r²SCAN predicts that Ni6ZnGe (P-6m2, no. 187) has a total spin moment of 0.00 μB per formula unit. r²SCAN gives SrPbO3 (R-3) a total spin moment of 0.00 μB/formula unit. HSE06+D3 gives Zn2Si2As3P (C2, no. 5) a total spin moment of 0.00 μB per formula unit. LDA gives Fe3Co2PtNi6 (Pm) (remark: another spin order may be lower) a total magnetic moment per formula unit of 14.47 μB. r²SCAN predicts that Li4NpO5 (I4/m) has a net moment of 0.00 μB per formula unit. r²SCAN+rVV10 predicts that Cd2TeS (Pna21, no. 33) has a magnetic moment of 0.00 μB/formula unit. r²SCAN predicts that SrPd9Sb2P3 (P4mm, no. 99) has a total magnetic moment of 0.00 μB per formula unit. r²SCAN predicts that KGaH4 (Cmcm, no. 63) has a total magnetic moment of 0.00 μB per formula unit. r²SCAN+U gives Lu2CrSbO7 (P4122, no. 91) (remark: the magnetic order is undecided) a total spin moment per formula unit of 3.00 μB. r²SCAN+rVV10 gives Ni4SnAs3 (Imm2) a total magnetic moment of 0.00 μB/formula unit. r²SCAN gives Mn3Sn (P63/mmc) (remark: other calculations of this phase find no net moment) a total magnetic moment of 9.20 μB per formula unit. r²SCAN+rVV10 predicts that Zr2CoP (P21/m, no. 11) has a net magnetic moment of 0.00 μB per formula unit. r²SCAN+rVV10 gives La4AgTe3 (P2/c, no. 13) a total spin moment of 0.00 μB per formula unit. r²SCAN+rVV10 gives BaNi2Si2 (Cmcm, no. 63) a total magnetic moment of 0.00 μB per formula unit. r²SCAN gives Y4RuIn3 (Im-3m) a net magnetic moment of 0.00 μB/formula unit. LDA gives ZrFe4SiGe (Cmmm, no. 65) (remark: another spin order may be lower) a net moment of 3.96 μB per formula unit. r²SCAN gives Hf2CoCuGe2 (Pmc21, no. 26) a net moment of 0.00 μB/formula unit. r²SCAN predicts that Cu2Ga2TeSe3 (C2, no. 5) has a total spin moment of 0.00 μB per formula unit. r²SCAN+U+rVV10 gives Ni(ClO4)2 (R-3) (remark: the magnetic order is undecided) a magnetic moment of 2.00 μB per formula unit. r²SCAN predicts that CsNi3S4 (P6/mmm, no. 191) has a net moment per formula unit of 0.00 μB. r²SCAN gives Cd3Cr9TeS15 (P1, no. 1) a net moment of 28.0 μB per formula unit. r²SCAN predicts that Lu2Co15Ni2 (R-3m, no. 166) has a magnetic moment of 26.43 μB per formula unit. r²SCAN+rVV10 predicts that Cu5PdCl12 (P-1, no. 2) has a magnetic moment of 0.00 μB per formula unit. r²SCAN+rVV10 gives Pr3Pt2 (R-3) (remark: 4f moments left out) a net magnetic moment of 0.00 μB/formula unit. r²SCAN predicts that Nb6WFe (I4/mmm, no. 139) has a total magnetic moment of 0.00 μB per formula unit. PBEsol gives Tb2MnCo3Si4 (C222, no. 21) (remark: another spin order may be lower) a net moment per formula unit of 11.88 μB. LAK predicts that α-CoI2 (P-3m1) (remark: in its own antiferromagnetic order) has a total spin moment per formula unit of 0.00 μB. r²SCAN gives YScAl2O6 (Pmn21, no. 31) a magnetic moment of 0.00 μB per formula unit. r²SCAN gives Sr4FeV2O10 (I4/mmm) (remark: another spin order may be lower) a total spin moment per formula unit of 5.81 μB. PBEsol predicts that Sr2ErPt4Si3 (P-4m2, no. 115) (remark: another spin order may be lower) has a magnetic moment of 2.62 μB per formula unit. r²SCAN gives RbSn3SbTe5 (Cm, no. 8) a magnetic moment per formula unit of 0.00 μB. r²SCAN+rVV10 predicts that Na2TaWO6 (P4/mmm, no. 123) (remark: the magnetic order is undecided) has a magnetic moment per formula unit of 0.00 μB.